Zr3Sc2Zn [P4/mmm] by HSE06 => DOS within ~0.2 eV of E$_F$ 0.946 states/eV per atom, G$_{Hill}$ 36.63 GPa, isotropic Young's modulus in the Voigt–Reuss–Hill (VRH) scheme 95.51 GPa, single-crystal elastic constant C11 128.9 GPa, single-crystal elastic constant C12 45.67 GPa, single-crystal elastic constant C13 68.39 GPa
B33 NiTi [Cmcm] by WC => DOS within ~0.2 eV of E$_F$ 0.678 states/eV per atom, average v$_F$ 2.174 10⁵ m/s
IrSn$_2$ [No. 225], (110) biaxial strain, ε = -0.75% by MS1 => DOS within ~0.2 eV of E$_F$ 0.404 states/eV per atom, average v$_F$ 7.904 10⁵ m/s, E(ε) − E(0) 1.428 meV per atom, average in-plane stress (σ$_{xx}$ + σ$_{yy}$)/2 (tensile > 0) -1.152 GPa
Ti$_3$Mo$_3$Au$_2$ [No. 155] by PBEsol => DOS within ~0.2 eV of E$_F$ 1.013 states/eV per atom, G$_{Hill}$ 82.39 GPa, isotropic Young's modulus in the Voigt–Reuss–Hill (VRH) scheme 217.6 GPa, single-crystal elastic constant C11 319.8 GPa, single-crystal elastic constant C12 155.7 GPa, single-crystal elastic constant C13 146.9 GPa
ScCuSi [P-62m], on the lattice of ScRuSi by LDA => DOS within ~0.2 eV of E$_F$ 0.626 states/eV per atom
YNiO$_3$ [No. 167] by PBEsol+U => DOS within ~0.2 eV of E$_F$ 0.335 states/eV per atom
Ga2PN [P4/mmm], +2.4% biaxial strain in the (001) plane, other dimensions held by rev-vdW-DF2 => DOS within ~0.2 eV of E$_F$ 0.507 states/eV per atom, average v$_F$ 4.974 10⁵ m/s, E(ε) − E(0) 12.61 meV per atom, average in-plane stress (σ$_{xx}$ + σ$_{yy}$)/2 (tensile > 0) 5.852 GPa
BaMg$_2$AgZn [No. 107] by LDA => DOS within ~0.2 eV of E$_F$ 0.681 states/eV per atom